- Cs3TiF7 (cesium titanium fluoride) (space group P4/mbm, #127): r²SCAN shifted to the HSE06 gap n(0) 1.54, ε_inf 2.36, refractive index at 589 nm 1.55, double refraction at long wavelengths 0.005, Δn(589 nm) 0.005, ν_d 64
- I2PuS2 (space group C2/m, #12): r²SCAN+rVV10 shifted to the HSE06 gap n(0) 2.51, ε_inf 6.30, refractive index at 589 nm 2.31, double refraction at long wavelengths 0.287, Δn(589 nm) 0.657, threshold energy for direct absorption of 1 per micrometer 1.42 eV
- As4CdIn4S (space group R3m, #160): r²SCAN+rVV10 shifted to the HSE06 gap n(0) 3.27, ε_inf 10.7, refractive index at 589 nm 3.55, double refraction at long wavelengths 0.156, Δn(589 nm) 0.093, threshold energy for direct absorption of 1 per micrometer 0.54 eV
- Tl2WCl2F4 (space group C2/m): r²SCAN+U shifted to the HSE06 gap n(0) 1.92, ε_inf 3.70, refractive index at 589 nm 1.98, double refraction at long wavelengths 0.092, Δn(589 nm) 0.102, threshold energy for direct absorption of 1 per micrometer 3.48 eV
- I4Mn3O4Sb2 (space group Cmce, #64): r²SCAN+U+rVV10 shifted to the HSE06 gap n(0) 2.14, ε_inf 4.57, refractive index at 589 nm 2.24, double refraction at long wavelengths 0.121, Δn(589 nm) 0.173, ν_d 14
- Ca3LiN5Si2 (space group C2/c, #15): r²SCAN shifted to the HSE06 gap n(0) 2.11, ε_inf 4.46, refractive index at 589 nm 2.17, double refraction at long wavelengths 0.065, Δn(589 nm) 0.078, ν_d 24
- meridianiite (MgSO4·11H2O): r²SCAN+rVV10 shifted to the HSE06 gap n(0) 1.44, ε_inf 2.07, refractive index at 589 nm 1.45, double refraction at long wavelengths 0.023, Δn(589 nm) 0.023, ν_d 87
- AsBrNa6O5 (space group F-43m, #216): r²SCAN shifted to the HSE06 gap n(0) 1.59, ε_inf 2.52, refractive index at 589 nm 1.61, ν_d 29, threshold energy for direct absorption of 1 per micrometer 3.65 eV, computed excess of the optical onset over the energy gap 0.07 eV